First-principles data

We ran r2SCAN+rVV10 on Ta₂TiSbTe₆ [Fmm2] and found that its net moment per formula unit is 0.00 μB.